{"formula": "BeC4O4·4H2O", "sg": "Cmcm", "xc": "r2SCAN+rVV10", "energy above hull [meV/atom]": 150, "cohesive energy [eV/atom]": 4.69, "density [g/cm³]": 1.57}
{"formula": "francium lithium tantalum sulfide (Fr2LiTaS4)", "sg": "Fddd", "xc": "r2SCAN+rVV10", "energy above hull [meV/atom]": 0.0, "density [g/cm³]": 4.90, "formation energy with spin-orbit coupling [eV/atom]": -1.460}
{"formula": "BaLaCrTiO6", "sg": "Pmma", "xc": "r2SCAN+U", "energy above hull [meV/atom]": 22, "density [g/cm³]": 6.42}
{"formula": "ordered CaI0.5Br1.5", "sg": "R-3m", "xc": "r2SCAN+rVV10", "energy above hull [meV/atom]": 6, "cohesive energy [eV/atom]": 3.90, "density [g/cm³]": 3.57, "formation energy with spin-orbit coupling [eV/atom]": -2.172}
{"formula": "Li2In(HPO4)(PO4)", "sg": "P2_1", "xc": "r2SCAN", "energy above hull [meV/atom]": 0.0, "cohesive energy [eV/atom]": 4.95, "density [g/cm³]": 3.53}
{"formula": "Rb2ZrSiO5", "sg": "Pnma", "xc": "r2SCAN", "energy above hull [meV/atom]": 0.0, "cohesive energy [eV/atom]": 5.84, "density [g/cm³]": 4.71}
{"formula": "barium copper osmium oxide (BaCuOsO6)", "sg": "C2", "xc": "r2SCAN", "energy above hull [meV/atom]": 52, "cohesive energy [eV/atom]": 4.92, "density [g/cm³]": 6.05, "formation energy with spin-orbit coupling [eV/atom]": -1.467}
{"formula": "magnesium cadmium telluride (MgCd2Te3)", "sg": "Cc", "xc": "r2SCAN+rVV10", "energy above hull [meV/atom]": 2, "cohesive energy [eV/atom]": 2.68, "density [g/cm³]": 5.12, "formation energy with spin-orbit coupling [eV/atom]": -0.677}